Computed values

## Ca6MoW3O18 (R3)
PBEsol results
unit cell volume (hexagonal axes): 1169 Å³
number of atoms in the cell: 84
volume per atom: 13.92 Å³

## K2Na3Pb (R-3m)
r2SCAN results
cell volume V (hexagonal axes, 18 atoms): 717.3 Å³
volume per atom: 39.85 Å³

## Sr5Si3 (I4/mcm)
PET-OMat-S (machine-learned potential) results
unit cell volume (Z = 4): 1041 Å³

## Ca2SnGeTe4 (P2/m)
SevenNet-l3i5 (machine-learned potential) results
volume of the unit cell (8 atoms): 256.0 Å³
volume per atom: 32.00 Å³